r²SCAN+U+rVV10 gives CaPbMnBr6 [P-31c] an electron mass (in the ab plane) of 0.86 m_e and an electron mass (along c) of 0.61 m_e. DFT-r2SCAN gives Gd7O12 [R-3] (T/K = 600) (remark: metallic, and in good metals electrons carry most of the heat; the lattice part leaves out scattering by electrons, so may be too high) a lattice thermal conductivity within one 100 nm grain (a) of 1.6 W/(m K), a lattice thermal conductivity within one 100 nm grain (b) of 1.6 W/(m K) and a lattice thermal conductivity within one 100 nm grain (c) of 1.7 W/(m K). PBEsol+DMFT predicts that Mn3Ni [P-6m2] has a largest lasting moment of a d shell in the paramagnet of 0.691 μB, a largest instantaneous moment of a d shell of 2.166 μB and a mass enhancement of the quasiparticles of 1.716. r²SCAN with HSE06 band edges predicts that a S(Cl) center in ErBi2O4Cl [P4/mmm] (remark: further charges may be stable) has a unpaired electrons (charge 0) of 1 and a unpaired electrons (charge -1) of 0.00. DFT-r2SCAN predicts that K2Ga2O(BO3)2 [P321] has a density of 3.16 g/cm³. r²SCAN+rVV10 gives SO2 [Aea2] a bulk over shear modulus of 1.82, a longitudinal sound speed of 3.12 km/s, a transverse sound speed of 1.76 km/s, a mean sound speed of 1.96 km/s, a Debye temperature of 227 K and a minimum lattice thermal conductivity of 0.56 W/(m K). PET-OMat-S (machine-learned potential) predicts that ceria (CeO2) (sheared by +3% between the [001] and [110] axes) has an energy relative to the unstrained cell of 1.907 meV/atom and a shear stress of 1.480 GPa. DFT-r2SCAN predicts that NaBa2Cu3S5 [C2/m] has a shear modulus of 25 GPa and a Young's modulus of 64 GPa. As measured, MnPtSn (F-43m) has a saturation moment per atom of 1.14 μB (C1b). WC predicts that half-Heusler MnPtSn [F-43m] has a net moment of 1.2 μB per atom. DFT-r2SCAN predicts that Ba4SbSe2Br [I4/mmm] has a volume of 39 Å³ per atom. DFT-r2SCAN gives dilute-limit Ta incorporation in MgAg2In [Fm-3m] (remark: it replaces Ag; with a chemical potential of -0.16 eV for the replaced atom) a heat of solution from its element of 1.62 eV. DFT-HSE06 predicts that the H(i)-Ge(Ga) associate in hexagonal GaN has a transition level above valence band (+2/0) of 2.25 eV and a transition level below conduction band (+2/0) of 0.94 eV.